dielectric-dependent PBE0 gives amorphous SiSnO4 on top of GaN (remark: a learned potential made the glass) a calculated insulator gap of 5.558 eV.
r2SCAN+D3(BJ) gives NbWS2Se2 [Pm] ((001) in-plane biaxial strain of +1.6%) a longest distance from S to its first shell of neighbours of 2.450 Å and a strain normal to the (001) plane of -0.557 %.
r2SCAN+rVV10 predicts that CoOs(NH3)6(SCN)6 [P-1] has an elastic constant (C45) of 0.7 GPa, an elastic constant (C46) of 2.5 GPa and an elastic constant (C56) of 1.3 GPa.
PET-OMat-S (machine-learned potential) gives the yttrium manganese cobalt germanide Y2Mn3CoGe4 [P-4m2] (remark: without LO-TO splitting) a highest zone-center phonon frequency of 284 cm⁻¹.